Calculated properties

## InRhSb in F-43m, #216
r2SCAN meta-GGA results
occupied Sb 5s band center relative to the Fermi level: -9.77 eV
5p-projected electron count per Sb site in the occupied bands: 3.1
occupied Sb 5p band center relative to the Fermi level: -3.74 eV

## SnSrGe in P3m1, #156
r2SCAN+rVV10 results
particle flatness (Wulff model): 1

## GaFeGe in Fddd, #70
r2SCAN meta-GGA results
volume scaling exponent of the magnetic moment: 2.29
bulk modulus (K): 86.8 GPa

## Ca5Sr in Cmmm, #65
r2SCAN meta-GGA results
Sr-site Vzz: 0.29 ×10²¹ V/m²
electric field gradient asymmetry η at the strontium nucleus: 0.16
magnitude of CQ(Sr): 2.14 MHz
highest zero-field quadrupole resonance frequency of the Sr nuclei: 0.357 MHz

## Ni4MgO8 in R-3m, #166
derived from displacements and Berry phases for the dielectric response (r2SCAN+U) results
average polar-mode frequency ⟨ω⟩: 432 cm⁻¹

## AuCH5SBr3 in P1, #1
r2SCAN+rVV10 results
5d-projected electron count per Au site in the occupied bands: 9.4
occupied Au 5d band center relative to the Fermi level: -3.73 eV
2p-projected electron count per C site in the occupied bands: 3.3
occupied C 2p band center relative to the Fermi level: -6.09 eV
1s-projected electron count per H site in the occupied bands: 0.6
occupied H 1s band center relative to the Fermi level: -6.34 eV

## ZnMg2O3 in P-3m1, #164, O vacancy defect (Vac(O)), site 2d at 1/3 2/3 0.83, in the growth that favours it most
r2SCAN with HSE06 band edges results
remark: further charges may be stable
defect formation enthalpy with the Fermi energy at midgap: 1.71 eV

## AuTa in P4/mmm, #123
r2SCAN meta-GGA results
theoretical density: 18.12 g cm⁻³
energy relative to the most stable decomposition products: 103 meV/atom
cohesive energy: 5.73 eV/atom
total density of states (TDOS) at EF: 0.59 per eV per atom

## Sr(N3)2 in Fddd, (010) surface, ending in 2 N over SrN2, from the bulk band edges
HSE06 hybrid DFT results
surface electron affinity χ: 1.75 eV

## Y2Ba9Si6O24 in R-3, #148
r2SCAN meta-GGA results
volume per atom: 15.8 Å3/atom

## RbGeIBr2 in P21/m
r2SCAN+rVV10 results
energy offset between the first and second valence bands: 0.00 eV

## beta-HgI2O6, CB electrons
HSE06+SOC results
S (900 K, doping 1e+18 cm⁻³): -723 μV/K
S (900 K, doping 1e+19 cm⁻³): -525 μV/K
S (900 K, doping 1e+20 cm⁻³): -329 μV/K
S (900 K, doping 1e+21 cm⁻³): -145 μV/K

## SnMnCdCl6 in P-31c, #163
r2SCAN+U+rVV10 results
electron band mass: 1.10 m_e

## ReTaGe in P-62m, #189
PET-OMat-S (machine-learned potential) results
formation enthalpy: -0.14 eV/atom

## TiCs2S3 in Cmcm, #63
r2SCAN+rVV10 results
5p-projected electron count per Cs site in the occupied bands: 6.0
Cs 5p-band center vs. VBM (occupied states): -8.03 eV
3d-projected electron count per Ti site in the occupied bands: 2.6
3p-projected electron count per S site in the occupied bands: 4.9
S 3p-band center vs. VBM (occupied states): -1.77 eV

## Na3BaSr2BiAs2 in Amm2
r2SCAN meta-GGA results
r²SCAN bandgap excluding SOC: 1.15 eV

## La3CuPbS7 in P63
DFT (PBEsol) results
Debye temperature from elastic constants: 268.6 K

## MnP-type MoAs in Pnma
r2SCAN meta-GGA results
electron-phonon coupling parameter λep: 0.49
percentage of the electron-phonon coupling constant λ from the three lowest branches: 28 %
Tc: 1.3 K
Tc (anisotropic): 1.5 K
superconducting transition temperature from the McMillan formula: 1.4 K
Tc^AD: 1.5 K

## MoWS4 in P-6m2, #187, S vacancy defect (Vac(S)), site 2g at 0 0 0.38
HSE06 hybrid DFT results
(-/0) CTL above the VBM: 0.91 eV
(-/0) CTL below the CBM: 0.45 eV

## RbTl2MgF5 in Immm
r2SCAN meta-GGA results
formation energy relative to the convex hull: 29 meV/atom
cohesive energy: 4.00 eV/atom
theoretical density: 6.32 g cm⁻³
spin-orbit-corrected formation energy per atom: -2.734 eV/atom

## Ti3MgO4 in Pm-3m, #221
r2SCAN+U results
volume per atom: 10.3 Å3/atom

## FeNa3O3 in P2_1/c, #14
r2SCAN+U results
formation enthalpy: -1.70 eV/atom

## Ag2SbTe in Amm2, #38
r2SCAN meta-GGA results
volume per atom: 24.0 Å3/atom

## SnMg5Ca6 in Cmmm, #65
r2SCAN meta-GGA results
absorption cross section per unit volume of a small sphere in water from 400 to 700 nm: 29 μm²/μm³
absorption cross section per unit volume of a small sphere in water from 700 to 1350 nm: 7.4 μm²/μm³

## V3CoO8 in P1, #1
r2SCAN+U results
3d-projected electron count per Co site in the occupied bands: 7.1
Co 3d-band center vs. VBM (occupied states): -3.73 eV
3d-projected electron count per V site in the occupied bands: 2.9
V 3d-band center vs. VBM (occupied states): -5.01 eV
2p-projected electron count per O site in the occupied bands: 4.8
O 2p-band center vs. VBM (occupied states): -4.36 eV

## Sb2TeSe2 in R3m
r2SCAN+SOC results
remark: The undoped crystal's own electrons and holes change the coefficient by 10 μV/K or more up to 10¹⁹ per cm³ at 600 K and up to 10²⁰ at 900 K, and the second set's often at heavier doping and lower temperature too. Those values hang on the gap, and on giving electrons and holes the same relaxation time. r2SCAN usually makes a gap too narrow. HSE06 gives these bands a gap of 0.32 eV
intrinsic σ/τ at 300 K: 0.016 ×10¹⁸ per Ω m s
intrinsic σ/τ at 600 K: 0.42 ×10¹⁸ per Ω m s
intrinsic σ/τ at 900 K: 1.8 ×10¹⁸ per Ω m s

## PuLi2Br6 in P-31m, #162
r2SCAN+rVV10 results
electron eff. mass (ab plane): 15 m_e

## ZnPt2Pa in R-3m, #166
r2SCAN meta-GGA results
Bader volume averaged over Pa sites: 19.1 Å^3
Bader volume averaged over Pt sites: 21.9 Å^3
Bader volume averaged over Zn sites: 12.1 Å^3

## Sn6Au3La2 in Cmcm, #63
r2SCAN meta-GGA results
volume per atom: 25.7 Å3/atom

## ZnLa3N in P4/mbm, #127
r2SCAN+rVV10 results
magnitude of CQ(N): 0.165 MHz
highest zero-field quadrupole resonance frequency of the N nuclei: 0.124 MHz

## SnCoZr in P-62m, #189
r2SCAN meta-GGA results
modulus of rigidity: 78 GPa
tensile modulus: 197 GPa

## In3SeBr7 in P3m1
r2SCAN+rVV10 results
density of states effective mass for electrons: 0.42 m_e
effective density of states at the conduction band edge at 300 K: 6.7e+18 per cm³
energy offset of the second conduction band from the first: 0.00 eV
effective mass of holes: 4.7 m_e
hole DOS mass mdh: 11 m_e
Nv at 300 K: 8.7e+20 per cm³